Computed values

Task: estimate the r2SCAN result for Ca2MgZn4Ge3 (space group P-4m2).
Answer: mean interband ε2 from 800 to 2500 nm 17

Q: What does r2SCAN give for the B 1s XPS peak of aluminum diboride (space group P6/mmm) (reference: ZrB2, in space group 191)?
A: The binding energy from the Fermi level is 187.97 eV, the binding energy shift is 0.07 eV, the initial state part of the shift is 0.13 eV and the screening part of the shift is -0.05 eV.

Task: estimate the HSE06 result for amorphous aluminum yttrium scandium silicon oxide (Al0.56Y0.25Sc0.1Si0.09O1.545) (remark: a learned potential made the glass).
Answer: theoretical gap with tail states 5.347 eV

Task: estimate the r²SCAN+rVV10 result for C10H20O2 (space group P21).
Answer: bulk modulus 12 GPa

Task: estimate the r2SCAN result for delafossite CuInO2 (space group R-3m).
Answer: lattice thermal conductivity along a at 300 K by the Boltzmann equation in r2SCAN 26.49 W/(m K), lattice thermal conductivity along b at 300 K by the Boltzmann equation in r2SCAN 26.49 W/(m K), lattice thermal conductivity along c at 300 K by the Boltzmann equation in r2SCAN 37.10 W/(m K), free path beyond which half of the heat is carried at 300 K by the Boltzmann equation in r2SCAN 151.1 nm, mean lattice thermal conductivity with one isotope of each element at 300 K by the Boltzmann equation in r2SCAN 30.78 W/(m K) and share of the heat-carrying phonons' scattering that is by four-phonon collisions at 300 K by the Boltzmann equation in r2SCAN 9.6 %

Task: estimate the r2SCAN result for the (110) surface of IrPtSi (space group F-43m) (d_slab = 9.9 Å).
Answer: work function 5.10 eV

Task: estimate the r2SCAN result for the (10-10) surface of Ti2AlC MAX phase (space group P63/mmc).
Answer: surface energy 2.08 J/m²

Task: estimate the r²SCAN+rVV10 result for Sr4Pd2Bi5 (space group P2/m).
Answer: formation energy -0.77 eV per atom

Task: estimate the HSE06 result for Mg5Pt2 (space group P-1).
Answer: density of states within about 0.4 eV of the Fermi level 0.316 states/eV per atom

Task: estimate the PBEsol result for Ti2Ru2NiCuAl2 (space group P-4m2).
Answer: lowest optical phonon at the zone centre (negative if imaginary) 130.4 cm⁻¹, resistivity from phonons at 300 K (in the basal plane) 23.33 μΩ cm, resistivity from phonons at 300 K (along c) 20.95 μΩ cm, electron-phonon coupling constant λ 0.336 and electrons' mean free path at 300 K 4.565 nm

Q: What does r²SCAN+U give for ZnV3O8 (space group Iba2)?
A: The shear modulus is 45.6 GPa, the Young's modulus is 122 GPa, the Poisson ratio is 0.33, the density is 3.89 g/cm³, the hydrostatic bulk modulus is 120 GPa and the universal anisotropy index is 0.07.

Q: What does r²SCAN+D3(BJ)-ATM give for V_S⁰ (next to 1 Ti and 2 Zr) in a sheet of ordered Zr0.75Ti0.25S2 (36 atoms per supercell)?
A: The theoretical widest gap near the Fermi level is 1.232 eV and the theoretical gap between filled and empty levels is 0.281 eV.